First-principles data

Crystal  Symmetry  Method  Result
GaZrSc  I4mm  r2SCAN  resistivity times mean free path along worst axis 31.8 ×10⁻¹⁶ Ω m²
PbPd₂La₂  P4/mbm  r2SCAN  resistivity times mean free path along worst axis 21.6 ×10⁻¹⁶ Ω m²
La2RhGa12  P4/nbm  r2SCAN  resistivity times mean free path along worst axis 79.1 ×10⁻¹⁶ Ω m²
AgSc₄S₂  Cmcm  r2SCAN  resistivity times mean free path along worst axis 50.4 ×10⁻¹⁶ Ω m²
Zn₂Au₃Cu₄  P1̄  r2SCAN  resistivity times mean free path along worst axis 9.93 ×10⁻¹⁶ Ω m²
Hf₃AsN  Cmcm  r2SCAN  resistivity times mean free path along worst axis 44.5 ×10⁻¹⁶ Ω m²
Mo₄V₅Nb₂  P1̄  r2SCAN  resistivity times mean free path along worst axis 9.74 ×10⁻¹⁶ Ω m²
VTlF₂  R3̄m  r2SCAN+U+rVV10  resistivity times mean free path along worst axis 728 ×10⁻¹⁶ Ω m²
ordered LaSe₀.₅S₀.₅  Pmmn  r2SCAN+rVV10  resistivity times mean free path along worst axis 17.6 ×10⁻¹⁶ Ω m²
Cu8Sn  I4/mmm  r2SCAN  resistivity times mean free path along worst axis 9.28 ×10⁻¹⁶ Ω m²
PtHfMg  P4/nmm  r2SCAN  resistivity times mean free path along worst axis 22.9 ×10⁻¹⁶ Ω m²
Zn₂Ag₃Mg  P4/mmm  r2SCAN  resistivity times mean free path along worst axis 12.1 ×10⁻¹⁶ Ω m²
BiRh₂Sr₅  I4/mcm  r2SCAN  resistivity times mean free path along worst axis 54.2 ×10⁻¹⁶ Ω m²
Sc3ZrBi2  P-4m2  r2SCAN  resistivity times mean free path along worst axis 126 ×10⁻¹⁶ Ω m²
ordered SnTa₀.₅Nb₀.₅S₂  P6̄m2  r2SCAN  resistivity times mean free path along worst axis 117 ×10⁻¹⁶ Ω m²
MnNi7Bi2As2  I4/mmm  r2SCAN  resistivity times mean free path along worst axis 33.3 ×10⁻¹⁶ Ω m²; spin polarisation of current -2 %